* Sr2AgAu3Al6 (P-6m2): r2SCAN cell volume 239.7 Å³, number of atoms in the cell 12, volume per atom 19.97 Å³
* GaIn3N3Sb (No. 6): BEEF-vdW cell volume (Z = 1) 162.1 Å³
* HfPtNiIn (F-43m): PBEsol cell volume (16 atoms) 261.5 Å³, volume per atom 16.34 Å³
* Mn3SnP4O16 (No. 6): r2SCAN+U cell volume (24 atoms) 287.3 Å³
* Zn3AuIr2 (No. 10): TM cell volume 83.43 Å³, number of atoms in the cell 6
* Be2CdMgTe4 (No. 156): N12 cell volume 221.0 Å³, number of atoms in the cell 8, volume per atom 27.62 Å³
* Ga2SrGe2O8 (No. 14): r2SCAN cell volume (Z = 4) 767.0 Å³
* Al5ZnRh6 (No. 71): r2SCAN cell volume 316.6 Å³, number of atoms in the cell 24
* Bi3SbSeTe5 (No. 1): PET-OMat-S+D3(BJ) (machine-learned potential) cell volume (10 atoms) 326.9 Å³, volume per atom 32.69 Å³
* thallium lead iodide (TlPbI3) (No. 140): PBEsol cell volume (20 atoms) 878.7 Å³
* tin disulfide (SnS2) (No. 180): PBEsol cell volume 318.8 Å³, number of formula units Z 3
* HgGaAlTe4 (C2): PBEsol cell volume (14 atoms) 441.5 Å³
* LaFBr2 (No. 194): r2SCAN+rVV10 cell volume (8 atoms) 213.7 Å³
* Ti2Ag (I4/mmm): r2SCAN cell volume (Z = 2) 102.5 Å³, volume per atom 17.09 Å³
* TiV3Mn4As4 (P-43m): PBE cell volume (12 atoms) 180.6 Å³
* Ag5Eu (No. 191): MACE-MPA-0 (machine-learned potential) cell volume (Z = 1) 133.4 Å³, volume per atom 22.23 Å³